LaHg2Tl [Fm-3m] was studied in BLYP, where its unit-cell volume (Z = 4) equals 478.3 Å³ and its volume per atom equals 29.89 Å³.